Calculations on In3AlAs2SbP (Cm) with r2SCAN+rVV10 yield a volume of the conventional unit cell of 439.9 Å³ and a number of atoms in the cell of 16.
With MACE-MPA-0 (machine-learned potential), we obtain for HfTa3Nb2N6 (P3m1) a volume of the unit cell of 133.2 Å³ and a number of formula units Z of 1.
With r2SCAN, we obtain for ZnVO3 (Cmcm) a volume of the conventional unit cell of 279.8 Å³ and a number of formula units Z of 4.
With PET-OMat-S+D3(BJ) (machine-learned potential), we obtain for In3Ga3Se2Te4 (Cm) a volume of the unit cell (24 atoms) of 747.7 Å³ and a volume per atom of 31.15 Å³.
With SevenNet-0 (machine-learned potential), we obtain for YSc2InN (P4/mmm) a conventional cell volume (5 atoms) of 98.32 Å³.
Calculations on Mn2VS3 (Pmmn) with r2SCAN+rVV10 yield a unit cell volume (72 atoms) of 1177 Å³ and a volume per atom of 16.35 Å³.
With r2SCAN, we obtain for HfZr4Al (Amm2) a conventional cell volume of 262.7 Å³ and a number of formula units Z of 2.
Calculations on Eu2CuTe4 (P-4m2) with r2SCAN+rVV10 yield a volume of the unit cell (7 atoms) of 195.4 Å³.